DFT results

According to r2SCAN, Al2SrS4 [Cccm] has a mean on-site interatomic force constant (IFC) for Sr of 59 N/m, a mean on-site interatomic force constant (IFC) for Al of 215 N/m and a mean on-site interatomic force constant (IFC) for S of 145 N/m.

At the r2SCAN level, AlHg2CuS4 [I-4] shows a mean on-site interatomic force constant (IFC) for Cu of 60 N/m, a mean on-site interatomic force constant (IFC) for Hg of 66 N/m, a mean on-site interatomic force constant (IFC) for Al of 191 N/m and a mean on-site interatomic force constant (IFC) for S of 139 N/m.

According to r2SCAN, InLiSiO4 olivine has a mean on-site interatomic force constant (IFC) for Li of 45 N/m, a mean on-site interatomic force constant (IFC) for In of 282 N/m, a mean on-site interatomic force constant (IFC) for Si of 727 N/m and a mean on-site interatomic force constant (IFC) for O of 287 N/m.

At the r2SCAN level, GaInMgS4 [I-4] shows a mean on-site interatomic force constant (IFC) for Mg of 109 N/m, a mean on-site interatomic force constant (IFC) for In of 167 N/m, a mean on-site interatomic force constant (IFC) for Ga of 182 N/m and a mean on-site interatomic force constant (IFC) for S of 138 N/m.

According to r2SCAN+rVV10, MgCaBaAsP [Cmc21] has a mean on-site interatomic force constant (IFC) for Ba of 63 N/m, a mean on-site interatomic force constant (IFC) for Ca of 81 N/m, a mean on-site interatomic force constant (IFC) for Mg of 92 N/m, a mean on-site interatomic force constant (IFC) for As of 95 N/m and a mean on-site interatomic force constant (IFC) for P of 94 N/m.

At the r2SCAN level, HfO2 [Pbca] shows a mean on-site interatomic force constant (IFC) for Hf of 374 N/m and a mean on-site interatomic force constant (IFC) for O of 230 N/m.

At the r2SCAN level, LaCN2Cl [P21/m] shows a mean on-site interatomic force constant (IFC) for La of 138 N/m, a mean on-site interatomic force constant (IFC) for C of 873 N/m, a mean on-site interatomic force constant (IFC) for N of 490 N/m and a mean on-site interatomic force constant (IFC) for Cl of 65 N/m.

According to r2SCAN+rVV10, SnHgCu2TeSe3 [Cm] has a mean on-site interatomic force constant (IFC) for Cu of 63 N/m, a mean on-site interatomic force constant (IFC) for Hg of 65 N/m, a mean on-site interatomic force constant (IFC) for Sn of 161 N/m, a mean on-site interatomic force constant (IFC) for Te of 127 N/m and a mean on-site interatomic force constant (IFC) for Se of 120 N/m.

According to r2SCAN+U, VAlGaF6 [P312] has a mean on-site interatomic force constant (IFC) for Ga of 24 N/m, a mean on-site interatomic force constant (IFC) for Al of 379 N/m, a mean on-site interatomic force constant (IFC) for V of 254 N/m and a mean on-site interatomic force constant (IFC) for F of 133 N/m.

According to r2SCAN+rVV10, Ba4TeSeS2 [P2/m] has a mean on-site interatomic force constant (IFC) for Ba of 67 N/m, a mean on-site interatomic force constant (IFC) for Te of 73 N/m, a mean on-site interatomic force constant (IFC) for Se of 53 N/m and a mean on-site interatomic force constant (IFC) for S of 55 N/m.

At the r2SCAN+U level, GaCrSnO6 [P42nm] shows a mean on-site interatomic force constant (IFC) for Ga of 227 N/m, a mean on-site interatomic force constant (IFC) for Cr of 370 N/m, a mean on-site interatomic force constant (IFC) for Sn of 382 N/m and a mean on-site interatomic force constant (IFC) for O of 227 N/m.

According to r2SCAN, In6ReO12 [R-3] has a mean on-site interatomic force constant (IFC) for In of 249 N/m, a mean on-site interatomic force constant (IFC) for Re of 583 N/m and a mean on-site interatomic force constant (IFC) for O of 195 N/m.